Y₃Pd₈Cu in R3m, rhombohedral was studied in r2SCAN meta-GGA, where its mean Y Bader volume equals 15.3 Å³, its mean Pd Bader volume equals 19.1 Å³ and its mean Cu Bader volume equals 17.0 Å³.

Within r2SCAN meta-GGA, Os₃Ti/amorphous ZrO₂ (remark: a learned potential made the glass) is found to have an electrode work function (WF) after interface cleavage of 4.04 eV and an unrelaxed W_sep of 3.28 J m⁻².